According to PBEsol+DMFT, Pt2Co4NiIr3Al10 (No. 8) has a Sommerfeld parameter γ of 42.56 mJ/(mol K²).

At the PBEsol+DMFT level, LaIrFeB2 (No. 119) shows a Sommerfeld parameter γ of 3.980 mJ/(mol K²).

According to PBEsol+DMFT, FeGe2 (I4/mcm) (-0.8% uniaxial strain along [001]) has a Sommerfeld parameter γ of 33.60 mJ/(mol K²).

At the PBEsol+DMFT level, TaNb2C2 (No. 71) shows a Sommerfeld parameter γ of 4.095 mJ/(mol K²).